Crystal; Space group; System; Theory; Remark; Surface energy [J/m²]
InAl2AsSb2(100) slab; Imm2; slab thickness = 10.8 Å; HISS+SOC; doubtful: it includes the strain energy of another functional's geometry; 0.66
SrNiH6(11-20) slab; R-3m; slab thickness = 11.6 Å; MACE-MPA-0+D3(BJ) (machine-learned potential); -; 0.89
ZrSn2Se4(210) slab; Pbam; -; r2SCAN+rVV10; -; 0.21
ordered Hf0.5Zr0.5O2(100) slab; P-4m2; -; DFT-r2SCAN; -; 1.52
Sr13Ca27Al2P28(0001) slab; P3; -; DFT-r2SCAN; may be polar; 0.62
K2ZnSiS4(011) slab; Fddd; -; DFT-r2SCAN; -; 0.14
Mg3Y3IrZn2(10-10) slab; P-62m; slab thickness = 18.5 Å; optB88-vdW; doubtful: it includes the strain energy of another functional's geometry; 1.15
CuAl2-type iron hemiboride(103) slab; -; -; DFT-r2SCAN; -; 2.86